{"compound": "Cs₂Li₂SiO₄", "space_group": "P1̄", "method": "r2SCAN shifted to the HSE06 gap", "photon energy at which the direct absorption coefficient reaches 1 μm⁻¹ [eV]": 6.10, "theoretical offset of the absorption onset above the band gap [eV]": 0.56, "photon energy at which the direct absorption coefficient reaches 10 μm⁻¹ [eV]": 6.62, "α_direct at λ = 589 nm [per μm]": 0.00, "ideal PCE at 0.5 μm absorber thickness (direct transitions only) [%]": 0.0}
{"compound": "ZrTiO₄", "space_group": "P2/c", "system": "native O interstitial, optimal growth conditions for forming the defect", "method": "r2SCAN with HSE06 band edges", "remark": "further charges may be stable", "formation energy in the +1 charge state with the Fermi level at the valence band maximum [eV]": 2.05, "formation energy in the 0 charge state with the Fermi level at the valence band maximum [eV]": 2.97, "formation energy in the -1 charge state with the Fermi level at the valence band maximum [eV]": 5.65, "formation energy in the -2 charge state with the Fermi level at the valence band maximum [eV]": 7.61}
{"compound": "PtSnO4", "space_group": "I41md", "method": "r²SCAN", "compression modulus [GPa]": 229}
{"compound": "Ti6GaN", "space_group": "R-3", "method": "r²SCAN", "total magnetic moment per atom [Bohr magnetons per atom]": 0.00}
{"compound": "Ni₃Pt₂Zn₄", "space_group": "C2/m", "method": "r²SCAN", "ħω_p [eV]": 5.04, "vF,rms [×10⁵ m/s]": 5.17, "ρλ [×10⁻¹⁶ Ω m²]": 11.4, "min. plasma freq. [eV]": 4.62, "maximum plasma frequency [eV]": 5.76, "product of bulk resistivity and mean free path (ρ0λ) along the optimal axis [×10⁻¹⁶ Ω m²]": 9.45}
{"compound": "Mn2FeSn", "space_group": "F-43m", "method": "TM", "mean atomic volume [Å^3/atom]": 13.8}
{"compound": "In₃PSb₂", "space_group": "P3m1", "method": "PET-MAD-S 1.6 (machine-learned potential)", "G_Hill [GPa]": 22.11, "polycrystalline Young's modulus (Hill) [GPa]": 57.54, "elastic stiffness constant C11 [GPa]": 80.87, "elastic stiffness constant C12 [GPa]": 31.81, "elastic stiffness constant C13 [GPa]": 29.43, "elastic stiffness constant C33 [GPa]": 91.71}
{"compound": "WGe₂", "space_group": "I4/mmm", "method": "r²SCAN", "density [g/cc]": 12.10, "energy above the lowest-energy combination of other phases [meV per atom]": 127, "cohesive energy (E_coh) [eV per atom]": 5.12, "total DOS at the Fermi energy [per eV per atom]": 0.19, "observed": "density 12.1 g/cm³ (MoSi2 type, X-ray density, Ge-rich limit of homogeneity range, X-ray powder diffraction)"}
{"compound": "Sc₂NiP", "space_group": "Amm2", "method": "PBEsol+DMFT", "theoretical band-gap energy [eV]": 0.00}
{"compound": "Re(0001) on C-ended WC(0001) (tungsten carbide structure)", "method": "r2SCAN+rVV10", "ideal work of separation [J/m²]": 6.94, "work of adhesion (capped at twice the metal surface energy) [J/m²]": 6.41, "Young contact angle θY [deg]": 0, "interlayer distance at the interface [Å]": 1.49}
{"compound": "La₂GaAl₂Sn", "space_group": "P6̄m2", "system": "P6̄m2 site ordering, fraction of unlike pairs = 62%", "method": "PET-MAD-S 1.6 (machine-learned potential)", "E_f [eV per atom]": -0.70}
{"compound": "Ba₂Bi₂O₅", "space_group": "Pbam", "method": "HSE", "theoretical direct band gap [eV]": 1.74, "theoretical Eg (with SOC) [eV]": 1.14}
{"compound": "Au₃P₁₁", "space_group": "Cm", "system": "holes", "method": "r2SCAN + SOC", "remark": "The undoped crystal's own electrons and holes change the coefficient by 10 μV/K or more up to 10¹⁸ per cm³ at 900 K, and the second set's often at heavier doping and lower temperature too. Those values hang on the gap, and on giving electrons and holes the same relaxation time. r2SCAN usually makes a gap too narrow. HSE06 gives these bands a gap of 1.06 eV", "thermopower S with 1e+18 carriers/cm³ at 300 K [μV K⁻¹]": 357, "thermopower S with 1e+19 carriers/cm³ at 300 K [μV K⁻¹]": 170, "thermopower S with 1e+20 carriers/cm³ at 300 K [μV K⁻¹]": 49}
{"compound": "MnP2", "space_group": "P6/mmm", "method": "PBEsol+DMFT", "remark": "not the ground state", "largest persistent d-electron local moment in the paramagnet [Bohr magnetons]": 3.038, "largest equal-time local magnetic moment of any d shell [Bohr magnetons]": 3.309}
{"compound": "YMgCu2Ge2", "space_group": "P-3m1", "method": "r²SCAN", "compression modulus [GPa]": 93}
{"compound": "YTiRuSi₂", "space_group": "I4̄m2", "method": "r²SCAN", "compression modulus [GPa]": 145}